Computed values

## Sr2SeI2 (space group P-3m1)
vdW-DF3-opt2 results
unit cell volume (Z = 1): 190.2 Å³

## barium nickel arsenide (BaNi2As2) (space group C2/m)
DFT-PBEsol results
unit cell volume: 194.6 Å³
number of atoms in the cell: 10

## lithium iron oxide (Li3FeO3) (space group Pnma)
DFT (r2SCAN) results
volume of the conventional unit cell: 275.8 Å³
number of formula units Z: 4

## Sc2FeAl4Ga2 intermetallic (space group I4/mmm)
vdW-DF-cx results
unit cell volume (Z = 2): 306.5 Å³
volume per atom: 17.03 Å³

## TaNbMo3 intermetallic (space group I4mm)
LAK results
volume of the unit cell: 172.8 Å³
number of formula units Z: 2

## NiCuAl intermetallic (space group I4mm)
PET-OMat-S (machine-learned potential) results
unit cell volume: 72.33 Å³
number of atoms in the cell: 6

## cesium magnesium zinc arsenide (CsMgZn3As3) (space group Pmm2)
PET-OMAD-S (machine-learned potential) results
cell volume V (8 atoms): 186.1 Å³

## MoIrCu4 intermetallic (space group F-43m)
PET-OMAD-S (machine-learned potential) results
volume of the unit cell: 292.0 Å³
number of atoms in the cell: 24